{"compound": "Ge2Sb2Se5", "space_group": "Cm", "method": "DFT-LDA", "unit cell volume [Å³]": 442.5, "number of formula units Z": 2}
{"compound": "Sb9Se4S2", "space_group": "P-1", "method": "PET-OMAD-S (machine-learned potential)", "cell volume V (15 atoms) [Å³]": 393.7, "volume per atom [Å³]": 26.25}
{"compound": "LaRhPdGa2", "space_group": "P4/nmm", "method": "r²SCAN+SOC", "cell volume V [Å³]": 191.6, "number of atoms in the cell": 10, "volume per atom [Å³]": 19.16}
{"compound": "Cs5PtAu2", "space_group": "Pbam", "method": "r²SCAN", "unit cell volume [Å³]": 726.1, "number of formula units Z": 2, "volume per atom [Å³]": 45.38}
{"compound": "nevskite (BiSe)", "space_group": "P-3m1", "method": "DFT-LDA", "volume of the conventional unit cell [Å³]": 339.4, "number of formula units Z": 6, "volume per atom [Å³]": 28.28}
{"compound": "LuCu2O4", "space_group": "I41/a", "method": "r²SCAN+U", "unit-cell volume [Å³]": 295.1, "number of formula units Z": 4}
{"compound": "K2HfF4Br2", "space_group": "C2/m", "method": "GGA-PBEsol", "conventional cell volume (18 atoms) [Å³]": 479.7}
{"compound": "CeO2", "space_group": "I41/amd", "method": "GGA-PBE", "unit cell volume (12 atoms) [Å³]": 218.7}